First-principles data

Calculations on Hf4NbN5 [I4/mmm] with PET-MAD-S 1.6 (machine-learned potential) yield a unit cell volume (Z = 2) of 229.9 Å³.